Computed values

Formula, Symmetry, Method, Result
Ni₅Si₃Sr, Cmcm, DFT-r2SCAN, conventional cell volume 504.7 Å³; number of atoms in the cell 36
Mo₂SSe₅W, Cm, optB86b-vdW, conventional cell volume 362.4 Å³; number of formula units Z 2
GeInS₄Sb, I4̄m2, DFT-PBEsol, conventional cell volume 304.4 Å³; number of atoms in the cell 14
As₂In₇P₅, R3m, DFT-PBEsol, "conventional cell volume (hexagonal axes, 42 atoms) 1100 Å³"